fluorite-type SiO2 | CHGNet 0.3.0 (machine-learned potential) | total-energy difference E − E_P3121 1162 meV per atom